First-principles data

Crystal & Space group & Functional & Result \\
\hline
rhombohedral Hg₄SSe₂Te & R3m & Stillinger-Weber (force field) & volume of the unit cell (hexagonal axes) 685.9 Å³; number of formula units Z 3 \\
tetragonal La₂Rh₃CuP₄ & P4̄m2 & r2SCAN meta-GGA & volume of the unit cell (10 atoms) 169.9 Å³ \\
monoclinic Sc₂IrAgAl₄ & Pm & GGA-PBEsol & unit cell volume 138.3 Å³; number of atoms in the cell 8 \\
rhombohedral Ge₃Bi₂SeTe₅ & R3m & DFT-LDA & volume of the conventional unit cell (hexagonal axes) 927.1 Å³; number of atoms in the cell 33 \\
Ta2V2WCr & P4mm & r2SCAN meta-GGA & conventional cell volume 89.76 Å³; number of formula units Z 1 \\
hexagonal LaF₃ (lanthanum trifluoride) & P6₃/m & r2SCAN meta-GGA & volume of the unit cell (8 atoms) 131.9 Å³ \\
tetragonal Pt₈B₃C & P4/mmm & r2SCAN meta-GGA & unit cell volume (Z = 1) 155.2 Å³ \\
cubic Co₃NiSi₈ & Pm3̄m & r2SCAN meta-GGA & unit-cell volume (Z = 1) 150.8 Å³ \\
trigonal AuCuSnBi & P3m1 & MACE-MPA-0 (machine-learned potential) & unit cell volume 91.31 Å³; number of formula units Z 1; volume per atom 22.83 Å³ \\
rhombohedral V₂CGe & R3m & BLYP & unit cell volume (hexagonal axes) 149.2 Å³; number of formula units Z 3 \\
trigonal PuMgNi₂As₂ & P3̄m1 & r2SCAN meta-GGA & unit cell volume (6 atoms) 98.70 Å³ \\
GaAlN2 & R3m & PET-OMAD-S (machine-learned potential) & unit-cell volume (hexagonal axes) 131.2 Å³; number of formula units Z 3 \\
orthorhombic BTO & - & GGA-PBEsol & volume of the conventional unit cell (10 atoms) 128.5 Å³ \\
hexagonal Gd₃YCd₁₂ & P6̄m2 & PET-OMat-S (machine-learned potential) & unit cell volume 390.8 Å³; number of formula units Z 1 \\
tetragonal KZn₄P₂As & P4/mmm & GGA-PBEsol & unit cell volume 160.7 Å³; number of atoms in the cell 8 \\
trigonal CaCd₂As₂ & P3̄m1 & PET-OMAD-S (machine-learned potential) & unit cell volume 117.3 Å³; number of atoms in the cell 5; volume per atom 23.47 Å³ \\